Computed values

Cu5Mo4O12 (C2/m), (110) surface
functional: r2SCAN
WF: 5.18 eV

Rh8Ir (I4/mmm), (411) surface
functional: r2SCAN
WF: 4.93 eV